Compound & Space group & System & Method & Remark & Result \\
\hline
AlSnSbO6 & P-31c & Sb vacancy, in the growth that favours it most & r2SCAN with HSE06 band edges & further charges may be stable & formation energy with the Fermi level at midgap 9.29 eV \\
Cu2ZnSnTe2Se2 & C2 & - & r2SCAN+rVV10 & - & V$_{zz}$ at the Se nucleus 23.3 ×10²¹ V/m²; η$_{Q}$(Se) 0.48 \\
cubic As$_{4}$Cu$_{3}$F$_{6}$O$_{6}$ & I23 & - & r2SCAN+U & - & V$_{zz}$ at the F nucleus 12.1 ×10²¹ V/m²; η$_{Q}$(F) 0.04 \\
hexagonal Nb$_{2}$AlC(0001) on top of triclinic HfZrO$_{4}$(001) [baddeleyite (001)] & - & - & r2SCAN+rVV10 & this method failed a lab check: work of separation & ideal work of separation (W$_{sep}$) 2.74 J/m² \\
trigonal AuNi$_{2}$Sn$_{2}$ & P3m1 & at 3 GPa & DFT (PBEsol) & - & lowest optical phonon frequency at Γ (imaginary shown as negative) 70.82 cm⁻¹ \\
tetragonal potassium periodate & I4$_{1}$/a & mobile holes (h⁺) & r2SCAN + SOC & The holes are so heavy that they may hop rather than move in bands, which the calculation assumes & S (900 K, doping 1e+18 cm⁻³) 937 uV/K; S (900 K, doping 1e+19 cm⁻³) 739 uV/K; S (900 K, doping 1e+20 cm⁻³) 541 uV/K; S (900 K, doping 1e+21 cm⁻³) 342 uV/K \\
hexagonal C$_{3}$FLa$_{2}$NaO$_{9}$ & P$\bar{6}$m2 & - & DFT (r2SCAN) & - & bulk modulus K 98 GPa \\
hexagonal GaInO$_{3}$ & P6$_{3}$/mmc & (10$\bar{1}$1) face & DFT (r2SCAN) & - & γ$_{surf}$ 1.42 J/m² \\
monoclinic Bi$_{2}$O$_{5}$P & C2/c & - & DFT (r2SCAN) & - & Bader partial charge averaged over Bi sites 1.73 e; Bader partial charge averaged over P sites 3.86 e; Bader partial charge averaged over O sites -1.46 e \\
SrGe2Br6 & P21/c & - & r2SCAN+rVV10 & - & energy above the ground-state hull 39 meV per atom; cohesive energy per atom 3.25 eV per atom; mass density 3.95 g/cm³ \\
FePSe & P21/c & - & B1WC & - & calculated band gap E$_{g}$ 1.25 eV \\
Sr6BiAl(BO3)6 & R-3 & - & hybrid DFT (HSE06) & - & calculated band gap E$_{g}$ 5.56 eV \\
tetragonal Cu$_{5}$InSi & P4/mmm & - & DFT (r2SCAN) & - & N(E$_{F}$) 0.30 per eV per atom \\
Rb3NaCr2Cl9 & P-3m1 & - & r2SCAN+U+rVV10 & - & first-neighbor distance r(Cr–Cl) 2.37 angstrom; first-neighbor distance r(Na–Cl) 2.65 angstrom; first-neighbor distance r(Rb–Cl) 3.48 angstrom \\
monoclinic CGaTi$_{3}$ & C2/m & (110) face, 8.9 Å film & DFT (PBEsol) & - & DOS within ~0.2 eV of E$_{F}$ 0.794 states/eV per atom \\
hexagonal Al$_{6}$YZr$_{2}$ & P6/mmm & - & DFT (r2SCAN) & - & maximum ρλ over the transport axes 39.7 ×10⁻¹⁶ Ω m² \\